## TlZn2Cl5 (No. 227)
HSE06 results
calculated min. direct gap: 4.96 eV
calculated band-gap energy (incl. SOC): 4.75 eV

## NbCo2 (No. 194), -1.6% equibiaxial strain in (0001)
PBEsol results
out-of-plane strain ε⊥ for the (0001) orientation: 1.259 %

## NbPdB (No. 63)
r2SCAN results
mean atoms-in-molecules (AIM) basin volume for Nb: 12.1 Å3
mean atoms-in-molecules (AIM) basin volume for Pd: 16.5 Å3
mean atoms-in-molecules (AIM) basin volume for B: 8.8 Å3

## MgCdSe2 (P3m1), In on Cd's site
r²SCAN+rVV10 with HSE06 band edges results
remark: further charges may be stable
unpaired-spin count for q = +1: 0.00
unpaired-spin count for q = 0: 1

## Ba2MgBiSb (No. 36), conduction electrons
HSE06+SOC results
S (600 K, doping 1e+18 cm⁻³): -491 μV K⁻¹
S (600 K, doping 1e+19 cm⁻³): -297 μV K⁻¹
S (600 K, doping 1e+20 cm⁻³): -126 μV K⁻¹
S (600 K, doping 1e+21 cm⁻³): -50 μV K⁻¹

## Ni3AuSb8 (No. 148)
r2SCAN results
shear elastic modulus: 50.9 GPa
modulus of elasticity: 129 GPa
negative ratio of transverse to axial strain: 0.27
density: 8.62 g/cm3
bulk modulus of elasticity: 93.0 GPa
elastic anisotropy (universal index): 0.43

## LiBaNi2Al4O11 (No. 166)
r2SCAN results
density: 4.87 g/cm3
cohesive energy of the solid: 5.63 eV/atom

## MoW2N6 (No. 21), at 1.5 GPa
HSE06 results
calculated band gap: 1.39 eV